ThZn2 (P6/mmm); PBEsol; cell volume V (Z = 1) 61.99 Å³
strontium orthosilicate (No. 139); MACE-MPA-0 (machine-learned potential); cell volume V (Z = 2) 173.3 Å³; volume per atom 12.38 Å³
SrNbO3 (Imma); PBE; cell volume V 266.9 Å³; number of formula units Z 4
TiCuAl₄ (No. 67); PBEsol; cell volume V 380.8 Å³; number of atoms in the cell 24; volume per atom 15.87 Å³
Y₃BiSe₄F₄ (No. 156); HSE06+D3(BJ); cell volume V (12 atoms) 222.1 Å³; volume per atom 18.51 Å³
In₆Se₇ (No. 11); PET-OMAD-S (machine-learned potential); cell volume V (Z = 2) 658.0 Å³
Ca₂Zn₃S₄Se (No. 119); vdW-DF2; cell volume V (20 atoms) 524.1 Å³
IrCuIn4 (P4/mmm); BLYP; cell volume V (6 atoms) 141.8 Å³
Cs2Au2HgBi2 (C2/m); r2SCAN; cell volume V (Z = 2) 650.0 Å³
Na₂BaTiO₄ (No. 121); r2SCAN; cell volume V 242.6 Å³; number of formula units Z 2
MgTiCu₄ (No. 123); r2SCAN; cell volume V (Z = 1) 81.06 Å³
Ir₃Ga₂Al (No. 123); PET-OMat-S (machine-learned potential); cell volume V (Z = 1) 84.61 Å³
La₃ScO₆ (No. 146); AM05; cell volume V (hexagonal axes, 30 atoms) 466.1 Å³
Ti₅NbRu₆ (No. 71); r2SCAN; cell volume V (Z = 2) 351.1 Å³; volume per atom 14.63 Å³
KPb₂P₅O₁₅ (No. 7); r2SCAN; cell volume V 644.9 Å³; number of atoms in the cell 46; volume per atom 14.02 Å³
MoO(OH)₃ (No. 1); r²SCAN+U+rVV10; cell volume V 75.68 Å³; number of atoms in the cell 8; volume per atom 9.460 Å³